First-principles data

| formula | symmetry | method | remark | result |
|---|---|---|---|---|
| BaCuBi | P6_3/mmc | r2SCAN+rVV10 | - | unit cell volume 181.9 Å³; number of atoms in the cell 6 |
| Mg2GaBiO6 | R3 | r2SCAN | - | unit cell volume (hexagonal axes) 328.4 Å³; number of formula units Z 3; volume per atom 10.95 Å³ |
| LiNbIrAl | F-43m | r2SCAN | - | cell volume 231.2 Å³; number of formula units Z 4 |
| RbLiTaNbO6 | R3m | MACE-MPA-0 (machine-learned potential) | - | volume of the conventional unit cell (hexagonal axes) 404.6 Å³; number of atoms in the cell 30; volume per atom 13.49 Å³ |
| Mn4ZnAl | Cmmm | r2SCAN | - | unit-cell volume (12 atoms) 136.1 Å³; volume per atom 11.34 Å³ |
| PtCuS2 | Pmna | PBEsol | - | conventional cell volume 143.1 Å³; number of formula units Z 2 |
| Na8HgCd3Cl16 | Pm | r2SCAN | - | unit cell volume 677.0 Å³; number of formula units Z 1; volume per atom 24.18 Å³ |
| Ba3Au2Al2 | Immm | r2SCAN | - | unit-cell volume 454.9 Å³; number of formula units Z 2 |
| RhWO5 | Pmma | r2SCAN | - | volume of the conventional unit cell 158.9 Å³; number of atoms in the cell 14 |
| silicon ditelluride | Fdd2 | r2SCAN | - | conventional cell volume (72 atoms) 2667 Å³; volume per atom 37.04 Å³ |
| Na4MgCd | I422 | PET-OMAD-S (machine-learned potential) | - | unit cell volume 368.2 Å³; number of formula units Z 2 |
| Zr3Pd4SbPAs2 | Fmm2 | r2SCAN | - | volume of the conventional unit cell (44 atoms) 908.9 Å³ |
| EuICl | Pnma | r2SCAN+rVV10 | - | unit-cell volume 354.1 Å³; number of formula units Z 4 |
| ZrTa2Mo6 | P-31m | LAK | - | volume of the conventional unit cell 157.4 Å³; number of atoms in the cell 9 |
| Hf2Zr2C2O2N | R-3m | r2SCAN | - | unit-cell volume (hexagonal axes) 327.2 Å³; number of formula units Z 3 |
| cubic Laves phase ZrZn2 | - | r2SCAN | - | conventional cell volume (Z = 8) 396.2 Å³ |
| silica | I-42d | PBE0 | - | volume of the conventional unit cell (Z = 12) 400.0 Å³ |
| Ni2Sn3O8 | R-3m | r2SCAN+U | - | cell volume (hexagonal axes, 39 atoms) 492.6 Å³; volume per atom 12.63 Å³ |
| W3NbS8 | P-6m2 | GFN1-xTB (tight binding) | - | unit cell volume (12 atoms) 203.2 Å³; volume per atom 16.93 Å³ |
| wurtzite beryllium telluride | - | PET-MAD-S 1.6 (machine-learned potential) | - | cell volume V (Z = 2) 90.95 Å³ |
| Ni3Au2Ag3Sn4 | P2/m | BLYP | - | unit cell volume 239.7 Å³; number of atoms in the cell 12 |
| TaNbN | P3m1 | r2SCAN | - | unit-cell volume (Z = 1) 40.51 Å³; volume per atom 13.50 Å³ |
| V2Os | I4/mmm | PBE | - | unit-cell volume (Z = 2) 81.24 Å³ |
| CdZrNi2In | Cmmm | MACE-MPA-0 (machine-learned potential) | doubtful: it relaxed to a cell whose proportions differ from the given one's by over 8% | cell volume 349.2 Å³; number of formula units Z 4 |